Computed values

Compound; Symmetry; Functional; Result
Ru₃Pt; Pm-3m; GGA-PBEsol; cell volume V (Z = 1) 54.82 Å³
RbNaNi₂F₆; P4/mmm; r2SCAN+rVV10; "volume of the unit cell 125.2 Å³; number of atoms in the cell 10; volume per atom 12.52 Å³"
ScInS₃; P3m1; r2SCAN+rVV10; cell volume (Z = 1) 117.1 Å³
Th₃C₄As; I-42m; r2SCAN+rVV10; "unit-cell volume 306.2 Å³; number of atoms in the cell 16; volume per atom 19.14 Å³"
Hf₄Au₄InGa₃; P-43m; HSE; volume of the unit cell (12 atoms) 248.4 Å³
Ti5Ni4Pd2Al; Imm2; GGA-PBEsol; "cell volume V (Z = 2) 324.6 Å³; volume per atom 13.53 Å³"
PbSi₅C₆; C222; GGA-PBEsol; "unit cell volume 272.8 Å³; number of atoms in the cell 24"
CsKTeSe; P3m1; sX-LDA; "unit cell volume 162.6 Å³; number of formula units Z 1"
BaZnNF; P4/nmm; LAK; "unit cell volume (Z = 2) 132.4 Å³; volume per atom 16.55 Å³"
InSc2AlO6; R3; MACE-MPA-0 (machine-learned potential); "unit cell volume (hexagonal axes) 341.8 Å³; number of formula units Z 3"
Li₆Ir₃Sb; P-31m; r²SCAN; cell volume (10 atoms) 159.5 Å³
tetragonal LaBiOS₂; -; rev-vdW-DF2; "volume of the unit cell 228.3 Å³; number of atoms in the cell 10; volume per atom 22.83 Å³"